Within LDA, ZrSe3 (P21/m) is found to have a unit-cell volume of 179.6 Å³ and a number of formula units Z of 2.

Ag3Sb (Pmm2, orthorhombic) was studied in r²SCAN, where its unit-cell volume equals 78.82 Å³ and its number of formula units Z equals 1.

Hf2Nb3TiC6 (C2/m, monoclinic) was studied in r²SCAN, where its unit-cell volume equals 275.2 Å³, its number of atoms in the cell equals 24 and its volume per atom equals 11.47 Å³.

Ga4PAs3 (Pmm2, orthorhombic) was studied in PBEsol, where its unit-cell volume equals 175.9 Å³ and its number of formula units Z equals 1.

Within SevenNet-0 (machine-learned potential), MgZn3O4 (P3m1, trigonal) is found to have a unit-cell volume of 98.90 Å³ and a number of formula units Z of 1.

Al3Ga3N4As2 (Amm2) was studied in PBE+D3(BJ), where its unit-cell volume equals 354.8 Å³ and its number of formula units Z equals 2.

Within PET-MAD-S 1.6 (machine-learned potential), tetragonal CaWO4 is found to have a unit-cell volume of 312.7 Å³, a number of formula units Z of 4 and a volume per atom of 13.03 Å³.

IrPt5 (C2/m, monoclinic) was studied in HSE12, where its unit-cell volume (Z = 2) equals 179.0 Å³.